With r²SCAN+U, we obtain for Co2Ge3O8 (C2/m, #12) a volume of the unit cell of 272.0 Å³ and a number of formula units Z of 2. With DFT-r2SCAN, we obtain for CrCl3 (P63/mcm) a unit cell volume (8 atoms) of 203.0 Å³. With DFT-HSE06, we obtain for B2K2S5 (Pbcn, #60) a volume of the unit cell (36 atoms) of 1200 Å³. With DFT-r2SCAN, we obtain for the thulium manganese germanide TmMnGe (Pnma, #62) a cell volume V of 229.7 Å³ and a number of formula units Z of 4. With DFT-PBEsol, we obtain for the potassium hafnium chloride KHf2Cl6 (P-31m, #162) a unit-cell volume (9 atoms) of 240.8 Å³. Calculations on delta-niobium nitride with DFT-r2SCAN yield a volume of the unit cell of 85.81 Å³ and a number of atoms in the cell of 8. Calculations on Ba2O7PtSi2 (P-421m, #113) with r²SCAN+rVV10 yield a cell volume V of 375.1 Å³, a number of formula units Z of 2 and a volume per atom of 15.63 Å³. Calculations on Mn2Co (P-3m1) with DFT-r2SCAN (remark: doubtful) yield a unit cell volume (Z = 2) of 76.50 Å³.